PBEsol+D3(BJ) predicts that In5AsSb4 [R3m] has a density of states N(E) averaged over approximately EF ± 0.2 eV of 0.052 states/eV per atom.

r²SCAN + SOC predicts that Cr2Pd3Pt3 [Pmmm] has an orbital moment of Cr for c-axis magnetisation of 0.040 μ_B and an orbital moment per Cr atom (M ∥ a) of 0.054 μ_B.

r²SCAN+D3(BJ) predicts that Br substituting for S in 1T-VS2 [P-3m1] (1 in 18) has a density of states N(E) averaged over approximately EF ± 0.4 eV of 0.467 states/eV per atom, a spin polarization near the Fermi level of 64.40 %, a net magnetic moment of the simulation cell (spin only) of 9.921 μ_B and a largest local spin magnetic moment μ_spin of 1.341 μ_B.

r²SCAN+U gives BaSr2Mn2Si4O14 [C2] a theoretical density of 4.28 g/cm³ and an energy relative to competing phases of -5 meV atom⁻¹.